First-principles data

We ran DFT (r2SCAN) on Ca$_{2}$Pt$_{2}$Bi in No. 15 and found that its elastic modulus c$_{11}$ is 116 GPa, its elastic modulus c$_{12}$ is 57.7 GPa, its elastic modulus c$_{13}$ is 57.9 GPa, its elastic modulus c$_{22}$ is 103 GPa, its elastic modulus c$_{23}$ is 59.3 GPa and its elastic modulus c$_{33}$ is 108 GPa. We ran DFT (r2SCAN) on Mn$_{2}$Co$_{2}$Pd$_{2}$GaAl in No. 115 and found that its elastic modulus c$_{11}$ is 286 GPa, its elastic modulus c$_{12}$ is 61.3 GPa, its elastic modulus c$_{13}$ is 130 GPa, its elastic modulus c$_{33}$ is 218 GPa, its elastic modulus c$_{44}$ is 112 GPa and its elastic modulus c$_{66}$ is 43.3 GPa.